First-principles data

Calculations on Ba3Ni3Zn in Cmcm with r²SCAN yield a total magnetic moment per formula unit of 0.00 μB.
Calculations on CoNiPt2 in P-6m2 with TM (remark: another spin order may be lower) yield a net magnetic moment of 3.35 μB per formula unit.